Compound & Space group & Method & Shear modulus [GPa] & Young's modulus [GPa] & Poisson ratio & Density [g/cm³] & Hydrostatic bulk modulus [GPa] & Universal anisotropy index \\
\hline
CuFeO & P4/nmm & r²SCAN & 60.3 & 162 & 0.34 & 7.28 & 173 & 0.64 \\